First-principles data

Task: estimate the SevenNet-l3i5 (machine-learned potential) result for CoPd (P-6m2).
Answer: cell volume V (Z = 1) 26.99 Å³ and volume per atom 13.49 Å³

Task: estimate the DFT (r2SCAN) result for Cs2Pb(SO4)2 (R-3m).
Answer: unit cell volume (hexagonal axes) 655.6 Å³, number of formula units Z 3 and volume per atom 16.81 Å³

Q: What does LDA+U give for Li2CuW2O8 (P-1)?
A: The volume of the conventional unit cell (Z = 1) is 131.2 Å³ and the volume per atom is 10.09 Å³.

Task: estimate the r2SCAN+rVV10 result for MnAsS3 (C2/m).
Answer: volume of the conventional unit cell (20 atoms) 428.4 Å³

Task: estimate the DFT (r2SCAN) result for SrCdO2 (P4/mmm).
Answer: conventional cell volume 60.26 Å³, number of formula units Z 1 and volume per atom 15.07 Å³

Q: What does r2SCAN+rVV10 give for Fe4Co5 (I4/mmm)?
A: The unit-cell volume is 202.3 Å³ and the number of formula units Z is 2.

Q: What does r2SCAN+U give for SrCa3FeO5 (P2/m)?
A: The unit cell volume (20 atoms) is 275.2 Å³ and the volume per atom is 13.76 Å³.

Q: What does DFT (PBEsol) give for Zr6IrBi2 (P-62m)?
A: The unit cell volume (Z = 1) is 197.8 Å³ and the volume per atom is 21.98 Å³.

Task: estimate the DFT (r2SCAN) result for Y3MoN5 (Pnma).
Answer: volume of the unit cell (Z = 4) 562.0 Å³

Q: What does DFT (PBE) give for HfZrCN (P3m1)?
A: The unit cell volume (4 atoms) is 49.69 Å³.

Q: What does vdW-DF2 give for RbBa2P5O15 (Pc)?
A: The cell volume V (46 atoms) is 730.9 Å³.

Task: estimate the hybrid DFT (HSE06) result for Na4Se3S (P3m1).
Answer: unit cell volume 198.6 Å³, number of atoms in the cell 8 and volume per atom 24.82 Å³

Q: What does DFT-LDA give for sodium lanthanum titanate (Pmm2)?
A: The conventional cell volume is 112.8 Å³ and the number of atoms in the cell is 10.

Task: estimate the DFT (r2SCAN) result for Li2RhAs (F-43m).
Answer: cell volume 208.0 Å³ and number of formula units Z 4

Task: estimate the DFT (r2SCAN) result for Li3AgNp2S6 (C2/m).
Answer: volume of the unit cell 482.2 Å³, number of atoms in the cell 24 and volume per atom 20.09 Å³

Task: estimate the DFT (r2SCAN) result for Ga5Sb3N6As2 (P3m1) (remark: doubtful: this method may have relaxed the cell to another structure than the given one).
Answer: unit cell volume 279.6 Å³, number of formula units Z 1 and volume per atom 17.48 Å³